Simulation summary

[HSE] HfZrB4 [P6/mmm], -1% biaxial strain in the (10-10) plane: DOS near E_F (about ±0.2 eV) = 0.091 states/eV per atom, E(ε) − E(0) = 4.156 meV/atom, average of the two in-plane principal stresses (tension taken as positive) = -6.765 GPa
[HSE] In2Ir(1 1 0) [Fm-3m, No. 225], 4.5 Å thin film: DOS near E_F (about ±0.2 eV) = 0.489 states/eV per atom
[WC] BaAg2Sn [R-3m]: DOS near E_F (about ±0.2 eV) = 0.340 states/eV per atom, average v_F = 6.999 10⁵ m/s
[LDA] La3Te2S [P-3m1, No. 164], at 4 gigapascals: DOS near E_F (about ±0.2 eV) = 0.604 states/eV per atom
[rVV10] TaMoS4 [Pmma], sheet, 3 layers: DOS near E_F (about ±0.2 eV) = 0.501 states/eV per atom
[LDA] Al5Ag [P4/mmm, No. 123]: DOS near E_F (about ±0.2 eV) = 0.356 states/eV per atom
[rSCAN] CsCl-type CoSi, uniaxial [001] strain of +1.6%, laterally clamped (remark: doubtful: the average over energy may be far from the value at the Fermi level itself, and can even change the other way): DOS near E_F (about ±0.2 eV) = 0.493 states/eV per atom
[rVV10] ZnRh3Ca2 [R-3m, No. 166]: DOS near E_F (about ±0.2 eV) = 0.918 states/eV per atom
[MS0] AlMo6Si [P4/mmm, No. 123]: DOS near E_F (about ±0.2 eV) = 0.754 states/eV per atom
[LDA] Ni2GeSi [P21/m, No. 11]: DOS near E_F (about ±0.2 eV) = 0.283 states/eV per atom
[MVS] FeSi2 [P4/mmm, No. 123]: DOS near E_F (about ±0.2 eV) = 0.410 states/eV per atom, average v_F = 2.160 10⁵ m/s
[r²SCAN] Hf4CN3 [Pmmm, No. 47]: DOS near E_F (about ±0.2 eV) = 0.277 states/eV per atom, isotropic shear modulus μ (Hill approximation) = 185.9 GPa, E_Hill = 456.5 GPa, ν (Hill average) = 0.228, longitudinal sound velocity v_l (polycrystalline) = 6.229 km s⁻¹, polycrystalline transverse sound velocity = 3.697 km s⁻¹
[optB88-vdW] IrB2 [Pmmn, No. 59]: DOS near E_F (about ±0.2 eV) = 0.274 states/eV per atom
[r²SCAN] Al2MnGe [P63/mmc, No. 194], at the lattice parameters of MnAl2Si: DOS near E_F (about ±0.2 eV) = 0.389 states/eV per atom
[AM05] Ni5Sn [Cmmm]: DOS near E_F (about ±0.2 eV) = 1.440 states/eV per atom
[WC] WNbC2 [Pmm2]: DOS near E_F (about ±0.2 eV) = 0.630 states/eV per atom, average v_F = 3.596 10⁵ m/s
[GGA-PBEsol] Ti2NbHfN2 [Pm, No. 6]: DOS near E_F (about ±0.2 eV) = 0.455 states/eV per atom, isotropic shear modulus μ (Hill approximation) = 115.2 GPa, E_Hill = 293.7 GPa, orientationally averaged unscreened plasma frequency = 3.276 eV, ρ_0λ averaged over transport directions = 16.29 10⁻¹⁶ Ω m², ν (Hill average) = 0.275
[MS-B86bl] Ir2MoTa [I-4m2, No. 119]: DOS near E_F (about ±0.2 eV) = 0.834 states/eV per atom, average v_F = 4.190 10⁵ m/s
[r²SCAN] B2 NiAl [Pm-3m], +3% shear strain between [110] and [001]: DOS near E_F (about ±0.2 eV) = 0.406 states/eV per atom, average v_F = 7.130 10⁵ m/s, E(ε) − E(0) = 4.704 meV/atom, stress in shear = 4.248 GPa
[r²SCAN] VBiCl6 [R-3, No. 148], under uniaxial strain of +2% in the [0001] direction: DOS near E_F (about ±0.2 eV) = 0.755 states/eV per atom, spin polarization near the Fermi level = 100 %, max. atomic spin moment m_s = 1.938 μ_B, uniaxial normal stress (compression negative) = 0.998 GPa
[GGA-PBEsol] Au2PtLa [C2/c, No. 15]: DOS near E_F (about ±0.2 eV) = 0.436 states/eV per atom
[LDA] CuCo3Nb2 [R-3m, No. 166], -2% (10-10) biaxial strain: DOS near E_F (about ±0.2 eV) = 1.315 states/eV per atom
[HSE12] Sc3LaS4 [Pm-3m, No. 221], +1.5% biaxial strain in (001), no Poisson relaxation: DOS near E_F (about ±0.2 eV) = 0.450 states/eV per atom, E(ε) − E(0) = 7.174 meV/atom, average of the two in-plane principal stresses (tension taken as positive) = 3.676 GPa
[HSE] Ni6SiGa [P4/mmm, No. 123] (remark: doubtful: the average over energy may be far from the value at the Fermi level itself, and can even change the other way): DOS near E_F (about ±0.2 eV) = 0.155 states/eV per atom